Simulation summary

intermetallic Ca3Zn3Al2 (Pnma, #62) by r²SCAN -> electric field gradient V_zz at Al 1.63 ×10²¹ V/m², quadrupole asymmetry parameter for aluminum 0.47, absolute value of the nuclear quadrupole coupling constant of aluminum 5.76 MHz, highest pure quadrupole resonance frequency of aluminum 1.66 MHz
Sr3Ag3Al (C2/m) by r²SCAN -> electric field gradient V_zz at Al 1.61 ×10²¹ V/m², quadrupole asymmetry parameter for aluminum 0.29, absolute value of the nuclear quadrupole coupling constant of aluminum 5.71 MHz, highest pure quadrupole resonance frequency of aluminum 1.69 MHz
SrAg3Au (I4mm) by r²SCAN -> electric field gradient V_zz at Sr 3.54 ×10²¹ V/m², quadrupole asymmetry parameter for strontium 0.00, absolute value of the nuclear quadrupole coupling constant of strontium 26.1 MHz, highest pure quadrupole resonance frequency of strontium 4.35 MHz
intermetallic Nb2MnRu (P4/mmm, #123) by r²SCAN -> electric field gradient V_zz at Nb -0.31 ×10²¹ V/m², quadrupole asymmetry parameter for niobium 0.00, absolute value of the nuclear quadrupole coupling constant of niobium 2.43 MHz, highest pure quadrupole resonance frequency of niobium 0.405 MHz, electric field gradient V_zz at Mn 0.63 ×10²¹ V/m², quadrupole asymmetry parameter for manganese 0.00
Cs2TlCuF6 (I4/mmm) by r²SCAN+U -> electric field gradient V_zz at Cs 1.70 ×10²¹ V/m², quadrupole asymmetry parameter for cesium 0.00, absolute value of the nuclear quadrupole coupling constant of cesium 0.141 MHz, highest pure quadrupole resonance frequency of cesium 0.030 MHz, electric field gradient V_zz at Tl -14.5 ×10²¹ V/m², quadrupole asymmetry parameter for thallium 0.00
Gd2RhGa4Ge2 (I4/mmm) by r²SCAN -> electric field gradient V_zz at Ga 12.4 ×10²¹ V/m², quadrupole asymmetry parameter for gallium 0.76, absolute value of the nuclear quadrupole coupling constant of gallium 51.3 MHz, highest pure quadrupole resonance frequency of gallium 28.0 MHz, electric field gradient V_zz at Ge 2.06 ×10²¹ V/m², quadrupole asymmetry parameter for germanium 0.14
intermetallic La3RhAg2 (Cmmm, #65) by r²SCAN -> electric field gradient V_zz at Rh -4.14 ×10²¹ V/m², quadrupole asymmetry parameter for rhodium 0.53
Ba2CrTaO6 (barium chromium tantalum oxide) (Fm-3m, #225) by r²SCAN+U -> electric field gradient V_zz at Ba -0.01 ×10²¹ V/m², quadrupole asymmetry parameter for barium 0.00, absolute value of the nuclear quadrupole coupling constant of barium 0.059 MHz, highest pure quadrupole resonance frequency of barium 0.029 MHz, electric field gradient V_zz at Cr 0.029 ×10²¹ V/m², quadrupole asymmetry parameter for chromium 0.00
Ni3C (trinickel carbide) (P6322, #182) by r²SCAN -> electric field gradient V_zz at Ni 3.90 ×10²¹ V/m², quadrupole asymmetry parameter for nickel 0.39, absolute value of the nuclear quadrupole coupling constant of nickel 15.3 MHz, highest pure quadrupole resonance frequency of nickel 7.84 MHz, electric field gradient V_zz at C 0.21 ×10²¹ V/m², quadrupole asymmetry parameter for carbon 0.00
RbYGeSe3 (P21/m) by r²SCAN+rVV10 -> electric field gradient V_zz at Ge -8.15 ×10²¹ V/m², quadrupole asymmetry parameter for germanium 0.32, absolute value of the nuclear quadrupole coupling constant of germanium 38.6 MHz, highest pure quadrupole resonance frequency of germanium 6.38 MHz
NaCd2InTe4 (sodium cadmium indium telluride) (I-42m, #121) by r²SCAN+rVV10 -> electric field gradient V_zz at In -1.35 ×10²¹ V/m², quadrupole asymmetry parameter for indium 0.00, absolute value of the nuclear quadrupole coupling constant of indium 25.2 MHz, highest pure quadrupole resonance frequency of indium 4.20 MHz, electric field gradient V_zz at Te -30.4 ×10²¹ V/m², quadrupole asymmetry parameter for tellurium 0.55
C24H28B2N4Ni (P-1, #2) by r²SCAN+rVV10 -> electric field gradient V_zz at Ni -15.8 ×10²¹ V/m², quadrupole asymmetry parameter for nickel 0.07, absolute value of the nuclear quadrupole coupling constant of nickel 62.0 MHz, highest pure quadrupole resonance frequency of nickel 31.0 MHz, electric field gradient V_zz at B -0.49 ×10²¹ V/m², quadrupole asymmetry parameter for boron 0.98
K2TiF8 (potassium titanium fluoride) (C2/m, #12) by r²SCAN -> electric field gradient V_zz at K -1.70 ×10²¹ V/m², quadrupole asymmetry parameter for potassium 0.53, absolute value of the nuclear quadrupole coupling constant of potassium 2.48 MHz, highest pure quadrupole resonance frequency of potassium 1.29 MHz, electric field gradient V_zz at Ti 1.88 ×10²¹ V/m², quadrupole asymmetry parameter for titanium 0.32
intermetallic SrLa2In3 (P4/mmm, #123) by r²SCAN -> electric field gradient V_zz at Sr -0.76 ×10²¹ V/m², quadrupole asymmetry parameter for strontium 0.00, absolute value of the nuclear quadrupole coupling constant of strontium 5.60 MHz, highest pure quadrupole resonance frequency of strontium 0.934 MHz, electric field gradient V_zz at La 3.61 ×10²¹ V/m², quadrupole asymmetry parameter for lanthanum 0.00
Cs2NaScP2 (Ibam) by r²SCAN+rVV10 -> electric field gradient V_zz at P 2.90 ×10²¹ V/m², quadrupole asymmetry parameter for phosphorus 0.18
SrFeCl4 (strontium iron chloride) (I4122, #98) by r²SCAN+U+rVV10 -> electric field gradient V_zz at Sr 1.28 ×10²¹ V/m², quadrupole asymmetry parameter for strontium 0.85, absolute value of the nuclear quadrupole coupling constant of strontium 9.41 MHz, highest pure quadrupole resonance frequency of strontium 1.47 MHz, electric field gradient V_zz at Fe 20.9 ×10²¹ V/m², quadrupole asymmetry parameter for iron 0.00